Calculated properties

Crystal, Space group, Functional, Result
CrGeSe3, R-3, r2SCAN+rVV10, rms displacement along one axis at 0 K (Cr) 0.043 Å; rms displacement along one axis at 0 K (Ge) 0.041 Å; rms displacement along one axis at 0 K (Se) 0.042 Å
NiAs-type NiBi, P63/mmc, DFT-r2SCAN, rms displacement along one axis at 0 K (Ni) 0.047 Å; rms displacement along one axis at 0 K (Bi) 0.033 Å
BeCN2, I-42d, DFT-r2SCAN, rms displacement along one axis at 0 K (Be) 0.063 Å; rms displacement along one axis at 0 K (C) 0.054 Å; rms displacement along one axis at 0 K (N) 0.057 Å
HfAgYS4, Imma, DFT-r2SCAN, rms displacement along one axis at 0 K (Ag) 0.049 Å; rms displacement along one axis at 0 K (Y) 0.043 Å; rms displacement along one axis at 0 K (Hf) 0.035 Å; rms displacement along one axis at 0 K (S) 0.051 Å